{"compound": "tetragonal CrO2(101) covered by γ′-Cu3Al(100)", "method": "r²SCAN+rVV10", "work of separation [J/m²]": 2.96, "shortest distance across [Å]": 1.82, "contact potential [eV]": -1.07}
{"compound": "Cl6LiNb", "space_group": "R-3", "system": "substitutional Ti on the Nb site (Ti_Nb), in the growth that favours it most", "method": "r²SCAN+rVV10 with HSE06 band edges", "remark": "The perfect crystal gains by a distortion that a defect or a carrier set off in another calculation, so it is probably unstable at 0 K, and these numbers are for the undistorted form", "formation energy with Fermi level at valence band top (charge +1) [eV]": 0.85, "formation energy with Fermi level at valence band top (charge 0) [eV]": 1.78, "formation energy with Fermi level at valence band top (charge -1) [eV]": 2.73}